DFT results

crystal  space group  system  theory  remark  result
trigonal MgNiMnF6  P-31c  -  r2SCAN+U  -  effective density of valence states at 300 K 1.8e+21 per cm³; distance to the next valence band of its spin 0.00 eV; distance to the valence top of the other spin 1.52 eV
rhombohedral barium fluorogermanate  R-3m  Ga_Ge  r2SCAN with HSE06 band edges  further charges may be stable  zero phonon line (electron capture at charge 0) 5.87 eV; relaxation energy (electron capture at charge 0) 2.08 eV; mean phonon energy (electron capture at charge 0) 35 meV; lower bound on the Huang Rhys factor (electron capture at charge 0) 60.2; classical barrier to nonradiative capture (electron capture at charge 0) 1.72 eV; emission peak if radiative (electron capture at charge 0) 3.79 eV
tetragonal Ti4Fe3Cu  P4/mmm  -  r²SCAN  -  reflectance (450 nm) 49 %; reflectance (550 nm) 51 %; reflectance (633 nm) 52 %; reflectance (650 nm) 52 %
tetragonal YUPd6  P4/mmm  (100) slab  r²SCAN  -  surface energy 1.70 J/m²
SrPd2Ga3  Cmcm  -  r²SCAN  -  reflectance (450 nm) 51 %; reflectance (550 nm) 57 %; reflectance (633 nm) 55 %; reflectance (650 nm) 54 %
monoclinic ordered ZnTe0.5S0.5  Cm  Te_Zn, under growth conditions most conducive to the defect, on the 2a site at (0.23, 0, 0.75)  r2SCAN with HSE06 band edges  -  formation energy with Fermi level in mid gap 2.30 eV
Ge31S36Se33 glass  -  -  r2SCAN+rVV10  a learned potential made the glass  density 3.32 g/cm³
tetragonal Y2PtCu3Ge4  P-4m2  -  r²SCAN  -  colour CIELAB (L*) 77; colour CIELAB (a*) 3; colour CIELAB (b*) -1; colour CIELAB (C*) 3
hexagonal BaPd2Ge  P63/mmc  -  GGA-PBEsol  -  lowest optical phonon at the zone centre (negative if imaginary) 28.72 cm⁻¹
tetragonal Rh2PdAuNi4Ge4  I4mm  -  r2SCAN+SOC  -  density of states within about 0.4 eV of the Fermi level 0.303 states/eV per atom
amorphous Hf51Sr34La15 oxide  -  -  r2SCAN+rVV10  a learned potential made the glass  density 7.02 g/cm³
C40 VSi2  P6422  -  r²SCAN  -  magnetisation 0.060 T; spin polarisation at Fermi level 16 %